Computed values

r²SCAN run on La2Pd3Ga4Al (P-4m2) finished: unit cell volume = 197.7 Å³, number of atoms in the cell = 10
r²SCAN run on zirconium germanate (I4_1/amd) finished: unit cell volume (24 atoms) = 282.7 Å³, volume per atom = 11.78 Å³
GFN1-xTB (tight binding) run on W2S3Se (P3m1) finished: unit cell volume = 104.6 Å³, number of formula units Z = 1
r²SCAN run on CoBeP (Pnma) finished: unit cell volume = 130.2 Å³, number of atoms in the cell = 12
HSE run on Cs2PdH3Cl (Amm2) finished: unit cell volume = 369.9 Å³, number of atoms in the cell = 14
GGA-PBEsol run on Au3Sn (Fm-3m) finished: unit cell volume (16 atoms) = 299.4 Å³
r²SCAN run on YScCu4 (F-43m) finished: unit cell volume = 379.2 Å³, number of formula units Z = 4
BLYP run on nickel orthoborate kotoite finished: unit cell volume (Z = 2) = 212.3 Å³